Simulation summary

revPBE+D3 gives LiSrAl3N4 in P-1 a unit-cell volume (Z = 4) of 405.4 Å³ and a volume per atom of 11.26 Å³.
PBE+D3(BJ) predicts that Hf2ZrSe3Te3 in Cm has a cell volume of 483.2 Å³ and a number of formula units Z of 2.
MACE-MPA-0 (machine-learned potential) gives BaAl2TiO6 in R32, No. 155 a unit-cell volume (hexagonal axes, 30 atoms) of 337.4 Å³.
MACE-MPA-0 (machine-learned potential) predicts that ScZnInO4 in R3m, No. 160 has a conventional cell volume (hexagonal axes, 21 atoms) of 275.0 Å³.
r²SCAN gives Ba2CdN2 in I4/mmm, No. 139 a unit-cell volume of 241.1 Å³ and a number of atoms in the cell of 10.
r2SCAN+rVV10 predicts that Cd2AsBr in I-42d, No. 122 has a cell volume of 489.6 Å³, a number of atoms in the cell of 16 and a volume per atom of 30.60 Å³.
rVV10 gives Nb4S7Se in Cm, No. 8 a conventional cell volume of 493.3 Å³ and a number of formula units Z of 2.
HSE gives CaNiSe2 in Cmcm, No. 63 a cell volume of 371.8 Å³, a number of atoms in the cell of 16 and a volume per atom of 23.24 Å³.
MACE-MPA-0 (machine-learned potential) predicts that Au4InSb in F-43m has a volume of the conventional unit cell (Z = 4) of 510.8 Å³.
r2SCAN+U predicts that CuNi2TeO6 in P1 has a volume of the unit cell of 105.4 Å³ and a number of formula units Z of 1.
AM05 predicts that Ni2Cu in P-3m1 has a volume of the unit cell of 31.77 Å³ and a number of formula units Z of 1.
RPBE gives GaBSb2 in P3m1, No. 156 a unit cell volume (4 atoms) of 97.51 Å³.
LDA gives K in Im-3m, No. 229 a unit cell volume (2 atoms) of 127.1 Å³.
MACE-MPA-0+D3(BJ) (machine-learned potential) predicts that AlSi2NbO8 in I-4m2, No. 119 has a cell volume V of 238.0 Å³ and a number of atoms in the cell of 24.
r²SCAN gives LiY3 in P63/mmc, No. 194 a unit cell volume (8 atoms) of 242.7 Å³ and a volume per atom of 30.34 Å³.
LDA gives CaBeZnGe2 in P4/nmm, No. 129 a volume of the unit cell (10 atoms) of 162.3 Å³ and a volume per atom of 16.23 Å³.